DFT results

r2SCAN+rVV10 gives Sr3TeSe2 (space group P-3m1, No. 164) (temperature: 300 K) a phononic part of the thermal conductivity for heat flow along the crystallographic a axis of 8.0 W/m-K, a LTC along the b-axis of 8.0 W/m-K and a lattice thermal conductivity along the c axis of 8.3 W/m-K.
r²SCAN gives Cu5Au6 (space group Immm) a nearest-neighbour Cu–Au distance of 2.61 Å.
r2SCAN+rVV10 gives Y8PtP3Te4 (space group R-3m, No. 166) a saturation magnetisation μ_0M_s of 0.033 T and a spin polarization at EF of -2 %.
r²SCAN predicts that HfNbSi2O7 (space group C2, No. 5) (same cell size and shape as HfVSi2O7) has a softest optical mode frequency at q = 0 (negative if unstable) of -59.75 cm^-1.